DFT results

r2SCAN+rVV10 with HSE06 band edges run on RbLaSe₂(0001)/Cu₃PSe₄(010) junction finished: valence offset (film less substrate) = 0.800 eV, conduction offset (film less substrate) = 2.60 eV
DFT (r2SCAN) run on Mg8IrGa2 (C2/m) finished: interband ε2 (3 eV) = 13, interband ε2 (5 eV) = 3.2
HSE06 with r2SCAN's spin-orbit shift run on WSe₂/SnS₂ van der Waals heterostructure finished: calculated lower sheet's gap = 2.46 eV, calculated upper sheet's gap = 1.72 eV
rVV10 run on HgSnSeTe (P6₃mc, no. 186) (remark: doubtful: the gap is so narrow that the bands may be inverted) finished: hole mass (harmonic mean over directions) = 0.322 m_e